First-principles data

With r2SCAN meta-GGA, we obtain for CsCl-type iron monosilicide (FeSi) an average linear thermal expansion coefficient at 300 K of 8.654 ppm/°C, an average Grüneisen parameter at 300 K of 2.053, a constant-pressure heat capacity (Cp) at 300 K of 42.18 J/(mol K) and a third-law entropy at 298.15 K of 36.64 J/(mol K). Measurements on FeSi (P213) find a linear thermal expansion coefficient of 12.7 10⁻⁶/K (293 to 1343 K) and a heat capacity of 11.4 cal/(mol K) (298 K). Measurements on FeSi (ε, P213) find a standard entropy of 11 cal/(mol K) (298 K).
With DFT (PBEsol), we obtain for chalcopyrite MgSiAs2 [I-42d] an average linear thermal expansion coefficient at 300 K of 2.854 ppm/°C, an average Grüneisen parameter at 300 K of 0.334, a constant-pressure heat capacity (Cp) at 300 K of 89.08 J/(mol K) and a third-law entropy at 298.15 K of 118.96 J/(mol K).
With DFT-LDA, we obtain for rhombohedral magnesium germanium nitride (MgGeN2) [R-3m, #166] an average linear thermal expansion coefficient at 300 K of 8.360 ppm/°C, an average Grüneisen parameter at 300 K of 1.678, a constant-pressure heat capacity (Cp) at 300 K of 72.92 J/(mol K) and a third-law entropy at 298.15 K of 56.56 J/(mol K).
With r2SCAN meta-GGA, we obtain for A15 Mo3Ga [Pm-3n] an average linear thermal expansion coefficient at 300 K of 6.268 ppm/°C, an average Grüneisen parameter at 300 K of 1.792, a constant-pressure heat capacity (Cp) at 300 K of 94.28 J/(mol K) and a third-law entropy at 298.15 K of 112.92 J/(mol K).